Computed values

formula, space group, case, theory, remark, result
Hf2TiAlN, P4/mmm, -, r²SCAN, -, Fermi-level density of states 0.29 per eV per atom
TmCuB5O10, Ibam, at 600 K, r²SCAN, -, cubic anharmonicity of the forces at classical thermal amplitudes as a percentage of the harmonic term 18; 4ph percentage of the scattering rate of heat-carrying modes 19; percentage contribution of tunneling to thermal conductivity 31
CuAl2, Pnma, -, r²SCAN, -, interband part of Im ε(ω) at a photon energy of 3 eV 16; interband part of Im ε(ω) at a photon energy of 5 eV 4.7
Zr2TiS3Se3, R3, -0.5% uniaxial strain along [11-20], LDA, doubtful: the gap is so narrow that the bands may be crossed or inverted, calculated min. direct gap 0.570 eV
Sr6Al7O16F, I-42d, "lanthanum at the strontium position (La_Sr), site 8c at 0 0 0.3, in the growth that favours it most", r²SCAN with HSE06 band edges, further charges may be stable, defect formation energy of the +1 charge state for EF at the valence band edge -3.99 eV
Mg2Pt2Al, Immm, -, r²SCAN, -, free-carrier plasma energy without interband screening 6.68 eV; smallest principal Drude plasma energy ħω_p 4.94 eV; lowest bulk plasmon energy 10.59 eV; localised surface plasmon Q factor (−ε1/ε2) for 633 nm light 1.1; absorptance averaged over the solar spectrum in the opaque limit 34 %
BaCu3S3, R-3, -, r²SCAN, -, volume-normalized absorption cross section of a small nanosphere in water (400–700 nm) 6.5 μm²/μm³; volume-normalized absorption cross section of a small nanosphere in water (700–1350 nm) 14 μm²/μm³
In2SnSe, I-42d, -, Boltzmann equation in r²SCAN, -, "Wigner coherence term as a fraction of the total lattice thermal conductivity at 300 K (r2SCAN, Boltzmann transport) 2.73 %; average phonon broadening relative to mode frequency at 300 K from the BTE with the r2SCAN functional 2.05 %"